First-principles data

We ran r2SCAN+U on the silver copper oxide Ag2Cu3O4 [No. 12] and found that its unit cell volume (Z = 2) is 207.9 Å³ and its volume per atom is 11.55 Å³. We ran DFT (r2SCAN) on Ta4NiGa intermetallic [No. 124] and found that its unit cell volume is 193.9 Å³ and its number of formula units Z is 2. We ran rVV10 on TiSnS3Se [No. 8] and found that its unit cell volume (12 atoms) is 274.8 Å³. When lithia [No. 225] is calculated with MACE-MPA-0 (machine-learned potential), the unit cell volume (12 atoms) is 101.4 Å³. When the mercury zinc selenide HgZnSe2 [No. 160] is calculated with Stillinger-Weber (force field), the unit cell volume (hexagonal axes) is 303.3 Å³ and the number of formula units Z is 3. We ran PET-OMAD-S (machine-learned potential) on the cesium palladium selenide Cs2PdSe2 [No. 71] and found that its unit cell volume is 311.2 Å³ and its number of atoms in the cell is 10. We ran DFT (r2SCAN) on the cobalt silicide CoSi9 [No. 164] and found that its unit cell volume (Z = 2) is 351.2 Å³ and its volume per atom is 17.56 Å³. When the zirconium tin telluride ZrSn3Te8 [No. 166] is calculated with PET-OMat-S (machine-learned potential), the unit cell volume (hexagonal axes, 36 atoms) is 1218 Å³ and the volume per atom is 33.82 Å³. When BaAuSi2P3 [P21/m] is calculated with DFT (PBEsol), the unit cell volume is 315.5 Å³, the number of atoms in the cell is 14 and the volume per atom is 22.53 Å³. We ran SevenNet-0 (machine-learned potential) on RuCoNiAl3 intermetallic [No. 99] and found that its unit cell volume (Z = 1) is 74.80 Å³. When YPd9Bi2 intermetallic [No. 123] is calculated with DFT (r2SCAN), the unit cell volume (12 atoms) is 206.3 Å³ and the volume per atom is 17.19 Å³. When FeTeS [Pmn21] is calculated with SevenNet-l3i5 (machine-learned potential), the unit cell volume (6 atoms) is 101.8 Å³. We ran hybrid DFT (HSE06) on Sm3AlGeS7 [P63] and found that its unit cell volume is 531.6 Å³, its number of formula units Z is 2 and its volume per atom is 22.15 Å³. When CaSi4O4 [No. 141] is calculated with MACE-MPA-0 (machine-learned potential), the unit cell volume (Z = 4) is 738.8 Å³. We ran DFT (r2SCAN) on Pb2GaOsO6 [C2/m] and found that its unit cell volume (20 atoms) is 244.6 Å³ and its volume per atom is 12.23 Å³. When AgInC4N4 [No. 215] is calculated with DFT (r2SCAN), the unit cell volume (10 atoms) is 262.5 Å³. When Cs3RbSn4Sb4 [Cm] is calculated with DFT (PBEsol), the unit cell volume (24 atoms) is 951.2 Å³. We ran r2SCAN+rVV10 on potassium aluminum tetrafluoride [No. 119] and found that its unit cell volume is 178.0 Å³ and its number of atoms in the cell is 12. When NaLiHgSiSe4 [I-4] is calculated with PET-OMAD-S+D3(BJ) (machine-learned potential), the unit cell volume (Z = 2) is 393.4 Å³. When ScTiRuCo [P4mm] is calculated with SevenNet-l3i5 (machine-learned potential), the unit cell volume (4 atoms) is 59.44 Å³. When Mo2Cu3Ag3 intermetallic [No. 38] is calculated with MACE-MPA-0 (machine-learned potential), the unit cell volume is 247.8 Å³, the number of atoms in the cell is 16 and the volume per atom is 15.49 Å³. When CdSnZn2Te4 [I-4] is calculated with vdW-DF-cx, the unit cell volume is 550.5 Å³ and the number of formula units Z is 2. We ran r2SCAN+rVV10 on the yttrium sulfide Y5S7 [No. 12] and found that its unit cell volume is 543.8 Å³ and its number of atoms in the cell is 24. When the potassium gold telluride KAuTe5 [No. 72] is calculated with DFT (PBE), the unit cell volume (Z = 8) is 2226 Å³.